Computed values

With r²SCAN, we obtain for ScHfAu₂Ga₂ (P6̄m2) an atomisation energy per atom of 4.49 eV atom⁻¹, a total density of states (TDOS) at E_F of 0.66 per eV per atom, an unrenormalized Sommerfeld coefficient γ_0 of 9.36 mJ/(mol K²), a crystallographic density D_x of 11.47 g/cm3 and a formation energy with SOC of -0.705 eV atom⁻¹.
Calculations on BaSr₂RhO₅ (Immm) with PBEsol+DMFT yield an electronic specific heat coefficient C_el/T of 20.448 mJ/(mol K²).
Calculations on γ-Nb4N3 (I4/mmm) (-1.5% uniaxial strain along [110]) with PBEsol+DMFT yield an electronic specific heat coefficient C_el/T of 7.630 mJ/(mol K²).
With r²SCAN, we obtain for CaCu₂AgAl₂ (Cmmm) an energy above the convex hull of 47 meV atom⁻¹, an atomisation energy per atom of 3.61 eV atom⁻¹, a total density of states (TDOS) at E_F of 0.25 per eV per atom, an unrenormalized Sommerfeld coefficient γ_0 of 3.54 mJ/(mol K²) and a crystallographic density D_x of 5.29 g/cm3.
Calculations on ZrFe₆P₄ (P6̄m2) with PBEsol+DMFT yield an electronic specific heat coefficient C_el/T of 21.13 mJ/(mol K²).
Calculations on Cr₂(SO₄)₃ (R3̄) with r²SCAN+U yield a heat capacity at 50 K and constant volume of 36 J/(mol K), a heat capacity at 100 K and constant volume of 100 J/(mol K), a heat capacity at 200 K and constant volume of 199 J/(mol K), a heat capacity at 298 K and constant volume of 262 J/(mol K), a heat capacity at 600 K and constant volume of 357 J/(mol K) and a heat capacity at 1000 K and constant volume of 396 J/(mol K). Experiment gives it a heat capacity of 67.4 cal/(mol K) (273 to 373 K).
With r²SCAN, we obtain for BaNiGa (P2₁/c) an energy above the convex hull of 0.0 meV atom⁻¹, an atomisation energy per atom of 3.55 eV atom⁻¹, a total density of states (TDOS) at E_F of 0.66 per eV per atom, an unrenormalized Sommerfeld coefficient γ_0 of 4.65 mJ/(mol K²) and a crystallographic density D_x of 5.80 g/cm3.
Calculations on full-Heusler Co₂VSi with r²SCAN yield a mass-specific heat capacity at 300 K of 0.463 J/(g K) and an electronic heat capacity of 1.6 J/(mol K).
With r²SCAN, we obtain for La₃NiIr₂Sn₃ (P6̄2m) an energy above the convex hull of 2 meV atom⁻¹, an atomisation energy per atom of 5.30 eV atom⁻¹, a total density of states (TDOS) at E_F of 0.43 per eV per atom, an unrenormalized Sommerfeld coefficient γ_0 of 9.18 mJ/(mol K²), a crystallographic density D_x of 9.88 g/cm3 and a formation energy with SOC of -0.792 eV atom⁻¹.
Calculations on NbTi₂O₆ (P312) with PBEsol+DMFT yield an electronic specific heat coefficient C_el/T of 28.197 mJ/(mol K²).
With r²SCAN, we obtain for CuSn with Ag on 5 of 10 Cu sites and Pb on 4 of 10 Sn sites (remark: it fails the test of stability) a (V_compound − V_elements)/V_elements of 0.199 %, an enthalpy of formation from the elements of 0.0434 eV/atom and an E_hull (compound itself excluded from the hull) of 0.072 eV/atom.
With r²SCAN, we obtain for La₂AgIn₃ (Pmm2) an energy above the convex hull of 26 meV atom⁻¹, an atomisation energy per atom of 3.59 eV atom⁻¹, a total density of states (TDOS) at E_F of 0.57 per eV per atom, an unrenormalized Sommerfeld coefficient γ_0 of 8.04 mJ/(mol K²) and a crystallographic density D_x of 7.32 g/cm3.
Calculations on SrLa2O4 (Fd-3m) with harmonic phonons in HSE06 (as a correction to r²SCAN's) yield a lattice vibrational entropy at 298 K from HSE06 harmonic phonons of 187.6 J/(mol K), a harmonic vibrational specific heat C_v at T = 298 K calculated with HSE06 of 152.6 J/(mol K), an upper-to-lower edge frequency ratio of the lowest phonon band gap (HSE06, 1 if no gap) of 1.16, a highest Γ-point phonon frequency without LO-TO splitting (HSE06) of 493 cm⁻¹, a HSE06 most negative phonon frequency (0 if no imaginary modes) of 0 cm⁻¹ and a wavenumber of the lowest-lying q = 0 optical phonon at the HSE06 level (negative for an unstable mode) of 62 cm⁻¹.
With r²SCAN, we obtain for Rh₂AlSi (Cmcm) an energy above the convex hull of 102 meV atom⁻¹, an atomisation energy per atom of 5.69 eV atom⁻¹, a total density of states (TDOS) at E_F of 0.31 per eV per atom, an unrenormalized Sommerfeld coefficient γ_0 of 2.92 mJ/(mol K²) and a crystallographic density D_x of 8.06 g/cm3.
With r²SCAN, we obtain for AgZnIn₄ (P4/mmm) an energy above the convex hull of 0.0 meV atom⁻¹, an atomisation energy per atom of 2.37 eV atom⁻¹, a total density of states (TDOS) at E_F of 0.36 per eV per atom, an unrenormalized Sommerfeld coefficient γ_0 of 5.10 mJ/(mol K²) and a crystallographic density D_x of 7.40 g/cm3.
With r²SCAN, we obtain for LaNiRhSi2 (I-4m2) an energy above the convex hull of 66 meV atom⁻¹, an atomisation energy per atom of 5.58 eV atom⁻¹, a total density of states (TDOS) at E_F of 0.55 per eV per atom, an unrenormalized Sommerfeld coefficient γ_0 of 6.55 mJ/(mol K²) and a crystallographic density D_x of 6.96 g/cm3.
With PBEsol+DMFT, we obtain for Mo2B (P-31m) an electronic specific heat coefficient C_el/T of 3.684 mJ/(mol K²). In the lab, Mo2B (I4/mcm) shows a Sommerfeld coefficient of 8.52 mJ/(mol K²).
Calculations on Hf5VSb2 (I4/mcm) with r²SCAN yield an energy above the convex hull of 0.0 meV atom⁻¹, an atomisation energy per atom of 5.63 eV atom⁻¹, a total density of states (TDOS) at E_F of 0.78 per eV per atom, an unrenormalized Sommerfeld coefficient γ_0 of 14.72 mJ/(mol K²), a crystallographic density D_x of 11.72 g/cm3 and a formation energy with SOC of -0.433 eV atom⁻¹.
With r²SCAN, harmonic, at constant volume, we obtain for ordered TaW₀.₅Mo₁.₅ (P4mm) a C_v (r2SCAN, harmonic, T = 298 K) of 69.9 J/(mol K).
With r²SCAN+U, we obtain for NiMnSc2O6 (P21/c) a heat capacity at 50 K and constant volume of 15 J/(mol K), a heat capacity at 100 K and constant volume of 60 J/(mol K), a heat capacity at 200 K and constant volume of 141 J/(mol K), a heat capacity at 298 K and constant volume of 186 J/(mol K), a heat capacity at 600 K and constant volume of 230 J/(mol K) and a heat capacity at 1000 K and constant volume of 242 J/(mol K).
Calculations on MnAlB (C2/m) with PBEsol+DMFT yield an electronic specific heat coefficient C_el/T of 3.207 mJ/(mol K²).
With PET-OMAD-S (machine-learned potential), we obtain for GaAl2P3 (C2221) a lowest ω_opt(Γ) (< 0 if imaginary) of 93.56 cm⁻¹, an α_V/3 (300 K) of 3.392 10⁻⁶/K, a mode-averaged Grüneisen parameter at T = 300 K of 0.481, a heat capacity at 300 K under constant pressure of 126.96 J/(mol K) and a standard entropy at 298.15 K of 139.92 J/(mol K).
With r²SCAN, quasi-harmonic to first order, at constant pressure, with the electrons' part, if any, we obtain for GdRhTe (F-43m) a heat capacity at constant pressure at 300 K (r2SCAN) of 74.4 J/(mol K).
With r²SCAN+U, we obtain for BaMn(CO3)F2 (P63/m) a heat capacity at 50 K and constant volume of 39.2 J/(mol K), a heat capacity at 100 K and constant volume of 86.4 J/(mol K), a heat capacity at 200 K and constant volume of 128.8 J/(mol K), a heat capacity at 298 K and constant volume of 148.0 J/(mol K), a heat capacity at 600 K and constant volume of 176.8 J/(mol K) and a heat capacity at 1000 K and constant volume of 189.6 J/(mol K).